Within DFT-PBEsol, RbYS2 in R-3m is found to have a bulk modulus B of 47 GPa.

Within SevenNet-0 (machine-learned potential), TaWMoAs3 in P3m1 is found to have a bulk modulus B of 167 GPa.

Ge3O4F4 in P2/m was studied in r2SCAN+rVV10, where its bulk modulus B equals 79 GPa.

ordered Mg<sub>0.5</sub>Cd<sub>0.5</sub>S in No. 156 was studied in PET-OMAD-S (machine-learned potential), where its bulk modulus B equals 57 GPa.